Simulation summary

- LiSrB3S6 (space group Cc), n-type carriers: HSE06 + SOC thermoelectric power at 900 K and a carrier density of 1e+18 cm⁻³ -767 μV/K, thermoelectric power at 900 K and a carrier density of 1e+19 cm⁻³ -569 μV/K, thermoelectric power at 900 K and a carrier density of 1e+20 cm⁻³ -370 μV/K, thermoelectric power at 900 K and a carrier density of 1e+21 cm⁻³ -170 μV/K
- Hf5Bi4 (space group I4/m): HSE12s near-Fermi-level density of states (DOS, window half-width ≈ 0.2 eV) 0.818 states/eV per atom
- Ru3Ir2Ag (space group P3m1): r2SCAN meta-GGA lattice parameter along the a axis 2.706 Å, lattice constant c 13.54 Å, density ρ 15.39 g cm⁻³, mean nearest-neighbour distance 2.659 Å
- La6SnSb (space group P4/mmm): r2SCAN meta-GGA computed energy band gap 0.00 eV
- Ac2Ag2In (space group Cmmm): r2SCAN meta-GGA volume-normalised absorption cross-section of a small spherical particle in water over 400–700 nm 21 μm²/μm³, volume-normalised absorption cross-section of a small spherical particle in water over 700–1350 nm 6.6 μm²/μm³
- La2NbO4 (space group P4/n): r2SCAN meta-GGA magnetic moment per atom 0.00 μ_B/atom
- ScNbCr4 (space group F-43m): r2SCAN meta-GGA V/N 14.1 Å³ per atom
- C12H24Ca2N6NiO24 (space group P-1): r2SCAN+U+rVV10 shifted to the HSE06 gap lowest photon energy with direct absorption coefficient α_dir ≥ 1 μm⁻¹ 4.15 eV, computed onset–gap separation (E_onset − E_gap) 0.31 eV, lowest photon energy with direct absorption coefficient α_dir ≥ 10 μm⁻¹ 4.88 eV, optical absorption coefficient for vertical transitions at a wavelength of 589 nm 0.00 per μm, theoretical maximum power conversion efficiency of a 0.5 μm thick solar cell from direct absorption 0.0 %
- ordered KTe0.5Se1.5 (space group P21/c): r2SCAN+rVV10 energy above the ground-state hull 8 meV/atom, cohesion energy 2.91 eV atom⁻¹, density ρ 3.55 g cm⁻³, ΔHf (incl. SOC) -0.826 eV atom⁻¹
- ordered Cd0.5Zn0.5As2 (space group F222): r2SCANh optical dielectric constant 12.05, lowest optical phonon frequency at Γ 51 cm-1, highest zone-centre phonon wavenumber with the longitudinal-optical (LO) correction 269 cm-1
- La2PdPt (space group P21/m): r2SCAN meta-GGA C11 96.7 GPa, C12 75.1 GPa, C13 63.5 GPa, C22 103 GPa, C23 67.9 GPa, C33 103 GPa
- Mg4Ir2InSn (space group P-6m2): r2SCAN meta-GGA g(EF) 0.58 per eV per atom
- V4Rh3Pt2 (space group C2/m): r2SCAN meta-GGA number of electrons in occupied 3d states per V atom 3.8, occupied V 3d band center relative to the Fermi level -2.04 eV, number of electrons in occupied 4d states per Rh atom 8.3, occupied Rh 4d band center relative to the Fermi level -3.08 eV, number of electrons in occupied 5d states per Pt atom 8.8, occupied Pt 5d band center relative to the Fermi level -4.29 eV
- Sr2PtAl (space group R3m), (11-20) surface, 10.8 Å film: r2SCAN meta-GGA E_surf 0.68 J m⁻²
- CuAu2TaTe4 (space group P-42c), (001)-oriented surface: r2SCAN meta-GGA E_vac − E_VBM 4.72 eV
- Sc2VPO8 (space group I-4m2): PET-MAD-S 1.6 (machine-learned potential) Hill-averaged shear modulus GH 66.89 GPa, isotropic Young's modulus in the Voigt–Reuss–Hill (VRH) scheme 175.4 GPa, Γ-point frequency of the computational cell's topmost phonon branch 1008 cm-1, ΔH_mix relative to ScVO4 (I41/amd) and ScPO4 (I41/amd) 1.720 meV/atom, Poisson's ratio (Voigt–Reuss–Hill average) 0.311, polycrystalline longitudinal sound velocity 8.101 km s⁻¹